We ran PBE on Fe2NiGa [P4/nmm] and found that its unit cell volume is 95.36 Å³, its number of atoms in the cell is 8 and its volume per atom is 11.92 Å³.

When HgH2 [P4_2/mnm, #136] is calculated with PBE+D4, the unit cell volume is 94.18 Å³ and the number of formula units Z is 2.

We ran PBEsol on V7As [Im-3m, #229] and found that its unit cell volume (Z = 2) is 205.9 Å³.

We ran r²SCAN on BaZn2 [Imma, #74] and found that its unit cell volume (Z = 4) is 308.8 Å³.

When Pb2CaI6 [P3m1, #156] is calculated with rev-vdW-DF2, the unit cell volume is 378.0 Å³ and the number of formula units Z is 1.

When Ta7Ag6 [R-3m, #166] is calculated with PBEsol, the unit cell volume (hexagonal axes) is 669.0 Å³, the number of formula units Z is 3 and the volume per atom is 17.15 Å³.

We ran PBEsol on HfCu2Si2 [I4/mmm, #139] and found that its unit cell volume (10 atoms) is 138.6 Å³ and its volume per atom is 13.86 Å³.

When Rb2CuVS4 [Fddd, #70] is calculated with r²SCAN, the unit cell volume is 1734 Å³ and the number of atoms in the cell is 64.

When GaBSbAs [Pmm2] is calculated with PBEsol, the unit cell volume (4 atoms) is 81.33 Å³ and the volume per atom is 20.33 Å³.

When FeB-type ThSi is calculated with MACE-MPA-0 (a learned potential that was trained on PBE), at its own relaxed structure and not DFT's, the unit cell volume (Z = 4) is 191.0 Å³ and the volume per atom is 23.87 Å³.

When K3F2Br [Immm, #71] is calculated with WC, the unit cell volume (Z = 2) is 300.5 Å³ and the volume per atom is 25.04 Å³.

We ran r²SCAN+rVV10 on NaZrAsO5 [C2/c] and found that its unit cell volume (Z = 4) is 427.1 Å³ and its volume per atom is 13.35 Å³.

When KTaO3 [Amm2, #38] is calculated with PBE, the unit cell volume is 131.0 Å³, the number of atoms in the cell is 10 and the volume per atom is 13.10 Å³.

We ran PET-OMat-S (machine-learned potential) on MoNiAg2Al6 [Amm2, #38] and found that its unit cell volume (Z = 2) is 306.3 Å³.

We ran rigid-ion Morse (force field) on BaZnO2 [P3_121, #152] and found that its unit cell volume is 204.9 Å³ and its number of atoms in the cell is 12.

When AgSnF6 [P-1, #2] is calculated with PBEsol (remark: doubtful: two programs disagree under PBEsol), the unit cell volume is 123.4 Å³ and the number of atoms in the cell is 8.

We ran r²SCAN on Ni3Rh3Ge2As2 [Amm2, #38] and found that its unit cell volume is 303.2 Å³, its number of formula units Z is 2 and its volume per atom is 15.16 Å³.

We ran optPBE-vdW on Y2VIr3 [R-3m, #166] and found that its unit cell volume (hexagonal axes, Z = 3) is 326.1 Å³ and its volume per atom is 18.12 Å³.

When Tl2SeCl4Br2 [I4/mmm, #139] is calculated with r²SCAN, the unit cell volume (Z = 2) is 513.6 Å³.

We ran r²SCANh on CuCd16Ge8Si8P31 [P1] and found that its unit cell volume is 1393 Å³, its number of atoms in the cell is 64 and its volume per atom is 21.76 Å³.

When Y2In2GaN5 [R-3m, #166] is calculated with MS-PBEl, the unit cell volume (hexagonal axes) is 388.1 Å³, the number of formula units Z is 3 and the volume per atom is 12.94 Å³.

We ran r²SCAN on BeNa2SnSe4 [I-42m] and found that its unit cell volume is 421.7 Å³ and its number of atoms in the cell is 16.

When Rb3Ac2PaTe6 [C2/m, #12] is calculated with r²SCAN+rVV10, the unit cell volume (Z = 2) is 994.1 Å³ and the volume per atom is 41.42 Å³.

When Cs2Li2SnO4 [P-1] is calculated with HSE06, the unit cell volume (18 atoms) is 331.0 Å³.